Calculations on monoclinic PtSO$_{4}$ [C2/c, no. 15] with DFT (r2SCAN) yield a bulk modulus of 27 GPa. Calculations on hexagonal Hf$_{2}$CSb [P6$_{3}$/mmc, no. 194] with MACE-MPA-0 (machine-learned potential) yield a bulk modulus of 174 GPa. With DFT (PBEsol), we obtain for hexagonal intermetallic PaAl$_{3}$ [P6$_{3}$/mmc, no. 194] a bulk modulus of 103 GPa. Calculations on trigonal intermetallic CoRu$_{2}$ [P$\bar{3}$m1, no. 164] with DFT (PBEsol) yield a bulk modulus of 299 GPa.